HfO2(010) (Pbca)/ScAlN2(010) [wurtzite (10-10)] junction, lattice match 2
functional: r2SCAN+rVV10 with HSE06 band edges
valence band discontinuity ΔE_v (positive if higher in the film): -1.42 eV
conduction band discontinuity ΔE_c (positive if higher in the film): 0.377 eV

TlMgCrF6 in Ima2, orthorhombic
functional: r2SCAN+U
θ_CW: -1.2 K